{"formula": "Ba3Al4O9", "sg": "P-1", "case": "Mg on Al's site, site 2i at 0.41 0.18 0.81", "xc": "r2SCAN with HSE06 band edges", "remark": "further charges may be stable", "no. of unpaired e⁻ (charge 0)": 1, "no. of unpaired e⁻ (charge -1)": 0.00}
{"formula": "Mg2Si2As3P", "sg": "C2", "case": "Nb on Si's site", "xc": "r2SCAN with HSE06 band edges", "no. of unpaired e⁻ (charge +1)": 0.00, "no. of unpaired e⁻ (charge 0)": 1, "no. of unpaired e⁻ (charge -1)": 2}
{"formula": "Y4Al2O9", "sg": "P21/c", "case": "Zr on Y's site, site 4e at 0.28 0.09 0.81", "xc": "r2SCAN with HSE06 band edges", "no. of unpaired e⁻ (charge +1)": 0.00, "no. of unpaired e⁻ (charge 0)": 1, "no. of unpaired e⁻ (charge -1)": 0.00}
{"formula": "kesterite-type Cu2ZnSnS4", "case": "point defect Zn_Sn", "xc": "r2SCAN with HSE06 band edges", "no. of unpaired e⁻ (charge 0)": 0.00, "no. of unpaired e⁻ (charge -1)": 1, "no. of unpaired e⁻ (charge -2)": 0.00}